Computed values

hexagonal NbSi2 by r²SCAN => unit cell volume 131.0 Å³, number of atoms in the cell 9
FeCuK2Cl6 (space group P4/mmm, no. 123) by GGA-PBE => unit cell volume (10 atoms) 241.4 Å³, volume per atom 24.14 Å³
Tc2VSi (space group P4/mmm, no. 123) by GGA-PBEsol => unit cell volume (Z = 1) 52.16 Å³
InAlSc2N4 (space group P2/m, no. 10) by MACE-MPA-0 (machine-learned potential) => unit cell volume 178.6 Å³, number of formula units Z 2, volume per atom 11.16 Å³
rock-salt SrSe (space group Fm-3m) by r²SCAN => unit cell volume 247.4 Å³, number of formula units Z 4
GaNiZr4N2 (space group P-6m2, no. 187) by GGA-PBEsol => unit cell volume (8 atoms) 121.0 Å³
ordered Mg0.5Zn0.5Ga3 (space group P4/mmm, no. 123) by PET-OMat-S (machine-learned potential) => unit cell volume 147.9 Å³, number of atoms in the cell 8
Cd2SnPb2Te5 (space group R3m, no. 160) by MACE-MPA-0 (machine-learned potential) => unit cell volume (hexagonal axes) 965.1 Å³, number of atoms in the cell 30, volume per atom 32.17 Å³
Al2PtRh (space group Fm-3m, no. 225) by r²SCAN => unit cell volume (Z = 4) 220.8 Å³
In4Ga2As3Sb3 (space group C2) by PET-MAD-S 1.6 (machine-learned potential) => unit cell volume (24 atoms) 706.8 Å³
CdSiN2 (space group R3m) by GGA-PBE => unit cell volume (hexagonal axes, Z = 3) 150.6 Å³
La2RhIr4Ge3 (space group P-4m2) by r²SCAN => unit cell volume 186.8 Å³, number of atoms in the cell 10
Rh2Sc3 (space group P-3m1, no. 164) by GGA-PBEsol => unit cell volume (5 atoms) 95.16 Å³, volume per atom 19.03 Å³
L12 AuCu3 by r²SCAN => unit cell volume (4 atoms) 52.24 Å³
Pd6AuSb (space group P4/mmm) by r²SCAN => unit cell volume (8 atoms) 126.6 Å³
Al9Nb2Mo (space group Fmmm, no. 69) by GGA-PBEsol => unit cell volume (48 atoms) 737.6 Å³